Computed values

Crystal	Symmetry	Theory	Constant-pressure heat capacity at 300 K from a machine-learning potential [J/(mol K)]
NiSi4P3	Pmm2	a learned potential, quasi-harmonic to first order, at constant pressure, on a structure that the potential relaxed and DFT didn't	161.6